Calculated properties

compound, space group, method, remark, result
AlGa₃P₂Sb₂, P3m1, MACE-MPA-0 (machine-learned potential), -, cell volume V 200.9 Å³; number of formula units Z 1; volume per atom 25.12 Å³
Rh3Zn, Pmmm, HSE06, -, cell volume V (Z = 1) 54.26 Å³
UCoC2, Amm2, r2SCAN, -, cell volume V (8 atoms) 97.28 Å³; volume per atom 12.16 Å³
Ag₈Ga₈S₈SeTe₇, P1, HSEsol, -, cell volume V (32 atoms) 789.1 Å³
SSe₂Y₂, R3m, r²SCAN+D3(BJ), -, "cell volume V (hexagonal axes, 15 atoms) 409.4 Å³"
Na₄S₄Ti, I4̄2m, r²SCANh, -, cell volume V 491.6 Å³; number of formula units Z 2
Si₃SrZn, I4mm, PET-MAD-S 1.6 (machine-learned potential), -, cell volume V 190.5 Å³; number of atoms in the cell 10
ruthenia, P4₂/mnm, "PET-OMat (a learned potential that was trained on PBE), at its own relaxed structure and not DFT's", -, cell volume V (6 atoms) 63.72 Å³
PtSc₂Zn, Fm3̄m, PBE, -, cell volume V 291.6 Å³; number of formula units Z 4
Ni₃RuSi₈, C2/m, PBE, -, cell volume V 331.5 Å³; number of atoms in the cell 24
PdSb₃Zr₂, P4̄m2, r2SCAN, -, cell volume V (6 atoms) 135.1 Å³
Ag₂KSbSe₄, I4̄2m, r2SCAN, -, cell volume V 462.4 Å³; number of formula units Z 2
Au₃Ga₄IrLa₂, P4̄m2, r2SCAN, -, cell volume V (Z = 1) 202.6 Å³
Ag₃C₂NaO₆, P3̄m1, PBE, -, cell volume V 164.3 Å³; number of atoms in the cell 12
AgCo₂S₄, Fd3̄m, PET-OMAD-S (machine-learned potential), -, cell volume V 884.1 Å³; number of formula units Z 8
blue gold (AuIn₂), -, r²SCAN+SOC, -, cell volume V (Z = 4) 280.3 Å³
HgTiO3, R3c, r2SCAN, -, "cell volume V (hexagonal axes, Z = 6) 345.9 Å³; volume per atom 11.53 Å³"
Nb, Im-3m, PBE+rVV10L, -, cell volume V (2 atoms) 36.40 Å³
AsIrLaPRu, C222, optB86b-vdW, -, cell volume V (20 atoms) 372.0 Å³; volume per atom 18.60 Å³
HfZr3Ge2Si6, C2, PET-OMat-S (machine-learned potential), -, cell volume V (24 atoms) 408.9 Å³
Cu4MgRh3O8, R-3m, r2SCAN, -, cell volume V (hexagonal axes) 553.0 Å³; number of formula units Z 3
BNi₆Zn₂, P3̄m1, r2SCAN, -, cell volume V 95.85 Å³; number of atoms in the cell 9
Pb2ZrTiO6, Fm-3m, r2SCAN, -, cell volume V (40 atoms) 528.6 Å³; volume per atom 13.22 Å³
Au₃FeZr₂, R3̄m, optB86b-vdW, doubtful, "cell volume V (hexagonal axes, 18 atoms) 317.3 Å³; volume per atom 17.63 Å³"
Al₂BaO₆Zr, R32, PBEsol, -, cell volume V (hexagonal axes) 322.4 Å³; number of formula units Z 3; volume per atom 10.75 Å³
Ga2Al3P5, Cm, MACE-MPA-0 (machine-learned potential), -, cell volume V 416.0 Å³; number of formula units Z 2
Mo₂NbS₈W, Pmm2, GFN1-xTB (tight binding), -, cell volume V 205.3 Å³; number of atoms in the cell 12; volume per atom 17.11 Å³
Ba₃N₈PuRe₂, P3̄m1, r2SCAN, -, cell volume V (Z = 1) 248.6 Å³
Bi₂F₂OSr₂Ti₂, I4/mmm, r2SCAN, -, cell volume V (Z = 2) 366.1 Å³
FeGaSn, F4̄3m, r²SCAN-L, not the ground state; doubtful, cell volume V (Z = 4) 208.9 Å³
Bi₂PdPtSc₂, R3m, PBEsol, -, "cell volume V (hexagonal axes, 18 atoms) 399.9 Å³"
Hf₁₅Ir₁₆La₈Pt, P4̄m2, r2SCAN, -, cell volume V (40 atoms) 888.0 Å³